DFT results

TaLaN3 (space group P21/c, #14) | DFT-r2SCAN | hydrogenic acceptor binding energy: 6.0 meV | acceptor Bohr radius: 24.0 Å | static dielectric constant for point-charge screening: 50.6